Calculated properties

When RbBiAuCl6 [C2] is calculated with r2SCAN+rVV10, the volume of the conventional unit cell is 580.3 Å³ and the number of formula units Z is 2.

We ran PBE+D3(BJ) on 4H-tin disulfide [P63mc, hexagonal] and found that its volume of the unit cell is 135.8 Å³, its number of formula units Z is 2 and its volume per atom is 22.63 Å³.

When Th2Cu [I4/mcm] is calculated with PBE, the cell volume (Z = 4) is 307.7 Å³.

When Pb2 S1 Se1 [P4/mmm, tetragonal] is calculated with PBEsol, the unit-cell volume is 108.3 Å³ and the number of atoms in the cell is 4.

When Ba2 O6 Sn1 Zr1 [Fm-3m, cubic] is calculated with PET-MAD-S 1.6+D3(BJ) (machine-learned potential), the unit cell volume is 574.1 Å³ and the number of atoms in the cell is 40.

When O5 Pb2 Te1 [C2/c, monoclinic] is calculated with PBEsol, the volume of the conventional unit cell is 470.4 Å³ and the number of formula units Z is 4.

When Ba2 F1 O3 Tm1 [I4mm, tetragonal] is calculated with r2SCAN, the unit-cell volume (14 atoms) is 251.6 Å³ and the volume per atom is 17.97 Å³.

When Ga2NP [P3m1] is calculated with PET-MAD-S 1.6 (machine-learned potential), the unit cell volume is 62.34 Å³ and the number of atoms in the cell is 4.

We ran PBE on hexagonal cadmium telluride and found that its volume of the conventional unit cell (4 atoms) is 145.7 Å³.

We ran PBEsol on Al5 Ca1 Ga1 Ir1 [P4mm, tetragonal] and found that its unit cell volume is 150.7 Å³ and its number of formula units Z is 1.

When N5 Ti4 Zr1 [I4/mmm, tetragonal] is calculated with PET-OMat-S (machine-learned potential), the unit cell volume is 204.5 Å³, the number of formula units Z is 2 and the volume per atom is 10.22 Å³.

We ran r2SCAN on Fe1 La1 Si2 [C2/m, monoclinic] and found that its conventional cell volume is 144.5 Å³ and its number of formula units Z is 2.

When Al1 In2 Sb3 [P3m1, trigonal] is calculated with PET-OMAD-S (machine-learned potential), the unit cell volume is 195.9 Å³, the number of atoms in the cell is 6 and the volume per atom is 32.65 Å³.

When Ga4 In1 P5 [I-4m2, tetragonal] is calculated with PET-OMat-S (machine-learned potential), the volume of the unit cell is 438.3 Å³ and the number of formula units Z is 2.

When BaPt4In4 [P42/nmc] is calculated with r2SCAN, the unit cell volume (Z = 2) is 410.9 Å³ and the volume per atom is 22.83 Å³.

We ran r2SCAN on Cs1 Lu1 O8 Rb2 Ta2 [P-3m1, trigonal] and found that its unit cell volume is 266.3 Å³, its number of atoms in the cell is 14 and its volume per atom is 19.02 Å³.

When Mo1 P1 Sb1 [Cmc21, orthorhombic] is calculated with PBEsol, the unit cell volume (12 atoms) is 209.9 Å³.

When Co1 Pd2 Rh2 Sr1 [Cmmm, orthorhombic] is calculated with r2SCAN, the cell volume V (Z = 2) is 209.8 Å³ and the volume per atom is 17.48 Å³.

When tantalum phosphide [I41md, tetragonal] is calculated with PBEsol, the volume of the unit cell is 123.7 Å³ and the number of formula units Z is 4.

When Ag2 La1 S4 Y1 [I-4m2, tetragonal] is calculated with PET-MAD-S 1.6 (machine-learned potential), the unit cell volume (16 atoms) is 374.4 Å³.

We ran SevenNet-l3i5 (machine-learned potential) on O3-type sodium titanium disulfide and found that its cell volume (hexagonal axes) is 221.9 Å³ and its number of formula units Z is 3.

We ran r2SCAN+rVV10 on barium chloride [P-62m, hexagonal] and found that its unit cell volume is 259.0 Å³ and its number of atoms in the cell is 9.

When Al2 Ni1 Pt1 [I-4m2, tetragonal] is calculated with PBEsol, the cell volume V is 105.2 Å³ and the number of formula units Z is 2.

We ran r2SCAN on Hf1 Mg4 N4 [P-3, trigonal] and found that its unit-cell volume is 325.4 Å³ and its number of atoms in the cell is 27.